BaAg2SiSe4 in #23 by HSE06 with spin–orbit coupling -> Seebeck coefficient along a at zero doping and T = 600 K -334 uV/K, Seebeck coefficient along a at zero doping and T = 900 K -210 uV/K, Seebeck coefficient Sb of the undoped material at 600 K -141 uV/K, Seebeck coefficient Sb of the undoped material at 900 K -67 uV/K, thermopower S (undoped, c direction, 600 K) -192 uV/K, thermopower S (undoped, c direction, 900 K) -140 uV/K
Ba2GaSnP in P21/m by r2SCAN with spin–orbit coupling (remark: The undoped crystal's own electrons and holes change the coefficient by 10 μV/K or more up to 10¹⁹ per cm³ at 300 K, up to 10²⁰ at 600 K and up to 10²⁰ at 900 K, and the second set's often at heavier doping and lower temperature too. Those values hang on the gap, and on giving electrons and holes the same relaxation time. r2SCAN usually makes a gap too narrow. HSE06 gives these bands a gap of 0.25 eV) -> zero-doping Seebeck coefficient at 300 K in the third most conductive principal direction -51 uV/K, zero-doping Seebeck coefficient at 600 K in the third most conductive principal direction -97 uV/K, zero-doping Seebeck coefficient at 900 K in the third most conductive principal direction -116 uV/K
Ge7Si25 in #1 by r2SCAN with spin–orbit coupling (remark: The undoped crystal's own electrons and holes change the coefficient by 10 μV/K or more up to 10¹⁹ per cm³ at 900 K, and the second set's often at heavier doping and lower temperature too. Those values hang on the gap, and on giving electrons and holes the same relaxation time. r2SCAN usually makes a gap too narrow. HSE06 gives these bands a gap of 1.04 eV) -> undoped thermopower at 600 K with ∇T along the direction of best electrical conduction -71 uV/K, undoped thermopower at 900 K with ∇T along the direction of best electrical conduction -16 uV/K, Seebeck coefficient S of the undoped material at 600 K along the axis of second-highest conductivity -63 uV/K, Seebeck coefficient S of the undoped material at 900 K along the axis of second-highest conductivity -11 uV/K, zero-doping Seebeck coefficient at 600 K in the third most conductive principal direction -14 uV/K, zero-doping Seebeck coefficient at 900 K in the third most conductive principal direction 4 uV/K
HfTi2Ni2Pd2As4 in #6 by r2SCAN with spin–orbit coupling (remark: The undoped crystal's own electrons and holes change the coefficient by 10 μV/K or more up to 10²⁰ per cm³ at 300 K, up to 10²¹ at 600 K and up to 10²¹ at 900 K, and the second set's often at heavier doping and lower temperature too. Those values, of which some even have their sign reversed, hang on the overlap, and on giving electrons and holes the same relaxation time. r2SCAN can close a real gap. HSE06 gives these bands no gap) -> undoped thermopower at 300 K with ∇T along the direction of best electrical conduction 17 uV/K, undoped thermopower at 600 K with ∇T along the direction of best electrical conduction 51 uV/K, undoped thermopower at 900 K with ∇T along the direction of best electrical conduction 56 uV/K, Seebeck coefficient S of the undoped material at 300 K along the axis of second-highest conductivity -45 uV/K, Seebeck coefficient S of the undoped material at 600 K along the axis of second-highest conductivity -48 uV/K, Seebeck coefficient S of the undoped material at 900 K along the axis of second-highest conductivity -36 uV/K
Cu2CdSnTe3S in Cm by r2SCAN with spin–orbit coupling (remark: The undoped crystal's own electrons and holes change the coefficient by 10 μV/K or more up to 10¹⁸ per cm³ at 300 K, up to 10¹⁹ at 600 K and up to 10²⁰ at 900 K, and the second set's often at heavier doping and lower temperature too. Those values, of which some even have their sign reversed, hang on the gap, and on giving electrons and holes the same relaxation time. r2SCAN usually makes a gap too narrow. HSE06 gives these bands a gap of 0.62 eV) -> Seebeck coefficient S of the undoped material at 300 K -112 uV/K, Seebeck coefficient S of the undoped material at 600 K -83 uV/K, Seebeck coefficient S of the undoped material at 900 K -62 uV/K
LaZnSn in #194 by HSE06 with spin–orbit coupling -> Seebeck coefficient along a at zero doping and T = 300 K -16 uV/K, Seebeck coefficient along a at zero doping and T = 600 K -29 uV/K, Seebeck coefficient along a at zero doping and T = 900 K -36 uV/K, thermopower S (undoped, c direction, 300 K) -22 uV/K, thermopower S (undoped, c direction, 600 K) -36 uV/K, thermopower S (undoped, c direction, 900 K) -44 uV/K
In2GeTe in I-42d by r2SCAN with spin–orbit coupling (remark: The undoped crystal's own electrons and holes change the coefficient by 10 μV/K or more up to 10¹⁸ per cm³ at 300 K, up to 10¹⁹ at 600 K and up to 10¹⁹ at 900 K, and the second set's often at heavier doping and lower temperature too. Those values, of which some even have their sign reversed, hang on the gap, and on giving electrons and holes the same relaxation time. r2SCAN usually makes a gap too narrow. HSE06 gives these bands a gap of 0.36 eV) -> Seebeck coefficient along a at zero doping and T = 300 K -166 uV/K, Seebeck coefficient along a at zero doping and T = 600 K -106 uV/K, Seebeck coefficient along a at zero doping and T = 900 K -87 uV/K, thermopower S (undoped, c direction, 300 K) -162 uV/K, thermopower S (undoped, c direction, 600 K) -106 uV/K, thermopower S (undoped, c direction, 900 K) -85 uV/K
RbBa4Sb3O in #140 by r2SCAN with spin–orbit coupling (remark: The undoped crystal's own electrons and holes change the coefficient by 10 μV/K or more up to 10¹⁸ per cm³ at 900 K, and the second set's often at heavier doping and lower temperature too. Those values hang on the gap, and on giving electrons and holes the same relaxation time. r2SCAN usually makes a gap too narrow. HSE06 gives these bands a gap of 1.51 eV) -> Seebeck coefficient S of the undoped material at 600 K -300 uV/K, Seebeck coefficient S of the undoped material at 900 K -295 uV/K
Sb2OTe2 in #12 by HSE06 with spin–orbit coupling -> zero-doping Seebeck coefficient at 300 K in the third most conductive principal direction 350 uV/K, zero-doping Seebeck coefficient at 600 K in the third most conductive principal direction 208 uV/K, zero-doping Seebeck coefficient at 900 K in the third most conductive principal direction 170 uV/K
1T-HfTe2 in P-3m1 by HSE06 with spin–orbit coupling -> Seebeck coefficient along a at zero doping and T = 300 K -23 uV/K, Seebeck coefficient along a at zero doping and T = 600 K -39 uV/K, Seebeck coefficient along a at zero doping and T = 900 K -46 uV/K, thermopower S (undoped, c direction, 300 K) -14 uV/K, thermopower S (undoped, c direction, 600 K) -2 uV/K, thermopower S (undoped, c direction, 900 K) 21 uV/K
MgBeSi2P4 in #82 by r2SCAN with spin–orbit coupling -> Seebeck coefficient S of the undoped material at 900 K -290 uV/K
Ba2NiPtO6 in P-3m1 by r2SCAN+U with spin–orbit coupling (remark: The undoped crystal's own electrons and holes change the coefficient by 10 μV/K or more up to 10¹⁹ per cm³ at 900 K, and the second set's often at heavier doping and lower temperature too. Those values, of which some even have their sign reversed, hang on the gap, and on giving electrons and holes the same relaxation time. HSE06 gives these bands a gap of 2.47 eV; The holes are so heavy that they may hop rather than move in bands, which the calculation assumes) -> Seebeck coefficient S of the undoped material at 600 K -818 uV/K, Seebeck coefficient S of the undoped material at 900 K -586 uV/K